Simulation summary

DFT (r2SCAN) predicts that NiIn has a volume change on formation from the elements of -7.49 %, a formation enthalpy of -43.0 kJ/mol, an energy relative to competing phases of -7.0 kJ/mol, a modulus of elasticity in tension of 151 GPa, a modulus of hydrostatic compression of 117 GPa and a shear modulus of 59 GPa. PBEsol+DMFT gives the (010) facet of orthorhombic TaNbAu2 (Cmm2) (film thickness 4.2 Å) a γ of 5.828 mJ/(mol K²). PBEsol+DMFT predicts that tetragonal TaFe2Pt (P4/mmm) has a γ of 28.552 mJ/(mol K²). PBEsol+DMFT predicts that tetragonal IrCoSi (P4/nmm) has a γ of 10.107 mJ/(mol K²). DFT (r2SCAN) gives orthorhombic Mg2Pd3Ag (Cmmm) an energy above hull (E_hull) of 0.0 meV atom⁻¹, an E_coh per atom of 3.64 eV/atom, a N(EF) of 0.24 per eV per atom, an unrenormalized Sommerfeld coefficient γ0 of 3.36 mJ/(mol K²) and a ρ of 8.36 g cm⁻³. PBEsol+DMFT predicts that tetragonal SrNiSnGe2 (I4mm) has a γ of 4.985 mJ/(mol K²). PBEsol+DMFT gives the (100) facet of tetragonal HfVGe (P4/nmm) (film thickness 3.7 Å) a γ of 11.475 mJ/(mol K²). DFT (r2SCAN) gives tetragonal Cr2Pd9Ag (P4/mmm) an energy above hull (E_hull) of 5 meV atom⁻¹, an E_coh per atom of 4.01 eV/atom, a N(EF) of 1.35 per eV per atom, an unrenormalized Sommerfeld coefficient γ0 of 38.0 mJ/(mol K²) and a ρ of 10.81 g cm⁻³. DFT (r2SCAN) predicts that triclinic CaBi6O4(PO4)4 (P-1) has a vibrational entropy S_vib at T = 50 K of 78 J/(mol K), a vibrational entropy S_vib at T = 100 K of 220 J/(mol K), a vibrational entropy S_vib at T = 200 K of 474 J/(mol K), a vibrational entropy S_vib at T = 298 K of 676 J/(mol K), a vibrational entropy S_vib at T = 600 K of 1119 J/(mol K) and a vibrational entropy S_vib at T = 1000 K of 1485 J/(mol K). DFT (r2SCAN) predicts that orthorhombic V15Mn (Cmmm) has an energy above hull (E_hull) of 9 meV atom⁻¹, an E_coh per atom of 4.60 eV/atom, a N(EF) of 1.34 per eV per atom, an unrenormalized Sommerfeld coefficient γ0 of 50.4 mJ/(mol K²) and a ρ of 6.46 g cm⁻³. PBEsol+DMFT gives the (100) facet of monoclinic Ni5Ge (C2/m) (film thickness 11.0 Å) a γ of 39.822 mJ/(mol K²). PBEsol+DMFT gives Fe3MnSi4 (R3) a γ of 35.576 mJ/(mol K²). DFT (r2SCAN) predicts that orthorhombic V3IrPt2 (Imma) has an energy above hull (E_hull) of 32 meV atom⁻¹, an E_coh per atom of 6.04 eV/atom, a N(EF) of 0.59 per eV per atom, an unrenormalized Sommerfeld coefficient γ0 of 8.40 mJ/(mol K²), a ρ of 14.53 g cm⁻³ and an energy of formation including the spin-orbit interaction of -0.620 eV/atom. DFT (r2SCAN) gives glassy Co66B28C6 (remark: a learned potential made the glass) a S_vib(300 K) of 2.62 k_B per atom and a zero-point energy per atom of 58.2 meV atom⁻¹. DFT (r2SCAN) predicts that Sr2Mg2P3 (C2/m) has a vibrational entropy S_vib at T = 50 K of 16.1 J/(mol K), a vibrational entropy S_vib at T = 100 K of 60.9 J/(mol K), a vibrational entropy S_vib at T = 200 K of 144.9 J/(mol K), a vibrational entropy S_vib at T = 298 K of 205.8 J/(mol K), a vibrational entropy S_vib at T = 600 K of 322.0 J/(mol K) and a vibrational entropy S_vib at T = 1000 K of 410.2 J/(mol K). DFT (r2SCAN) gives tetragonal Sc2MgIr4Ga (P4/mmm) an energy above hull (E_hull) of 4 meV atom⁻¹, an E_coh per atom of 5.96 eV/atom, a N(EF) of 0.31 per eV per atom, an unrenormalized Sommerfeld coefficient γ0 of 5.84 mJ/(mol K²), a ρ of 12.9 g cm⁻³ and an energy of formation including the spin-orbit interaction of -0.802 eV/atom. DFT (r2SCAN) gives Co2Ni3Ir (C2/m) an energy above hull (E_hull) of 55 meV atom⁻¹, an E_coh per atom of 5.06 eV/atom, a N(EF) of 0.96 per eV per atom, an unrenormalized Sommerfeld coefficient γ0 of 13.50 mJ/(mol K²), a ρ of 11.82 g cm⁻³ and an energy of formation including the spin-orbit interaction of 0.029 eV/atom. DFT (r2SCAN) gives glassy Fe71B21Si8 (remark: a learned potential made the glass) a S_vib(300 K) of 2.86 k_B per atom and a zero-point energy per atom of 51.6 meV atom⁻¹. DFT (r2SCAN) predicts that orthorhombic TiTa4B6 (Cmmm) has an energy above hull (E_hull) of 12 meV atom⁻¹, an E_coh per atom of 7.63 eV/atom, a N(EF) of 0.18 per eV per atom, an unrenormalized Sommerfeld coefficient γ0 of 4.7 mJ/(mol K²), a ρ of 12.02 g cm⁻³ and an energy of formation including the spin-orbit interaction of -0.939 eV/atom. DFT (r2SCAN) gives FeCo5Ni12 (Cmmm) an energy above hull (E_hull) of 16 meV atom⁻¹, an E_coh per atom of 4.70 eV/atom, a N(EF) of 0.79 per eV per atom, an unrenormalized Sommerfeld coefficient γ0 of 33.3 mJ/(mol K²) and a ρ of 9.16 g cm⁻³. DFT (r2SCAN) predicts that tetragonal Ta4Fe3Ru (P4/mmm) has an energy above hull (E_hull) of 43 meV atom⁻¹, an E_coh per atom of 6.66 eV/atom, a N(EF) of 0.58 per eV per atom, an unrenormalized Sommerfeld coefficient γ0 of 11.04 mJ/(mol K²), a ρ of 13.93 g cm⁻³ and an energy of formation including the spin-orbit interaction of -0.161 eV/atom. r²SCAN, harmonic gives Ni5Zn2Ge (I4/mmm) a band-edge frequency ratio f_upper/f_lower of the first phononic bandgap calculated with r2SCAN (1 if no gap exists) of 1, a DFT-r2SCAN zero point energy of 33.8 meV atom⁻¹ and a vib. entropy (298 K, r2SCAN) of 245.6 J/(mol K). PBEsol+DMFT predicts that Cr4InAlC2 (P-6m2) has a γ of 19.928 mJ/(mol K²). PBEsol+DMFT predicts that ZrTaMn2 (Cmmm) has a γ of 12.484 mJ/(mol K²).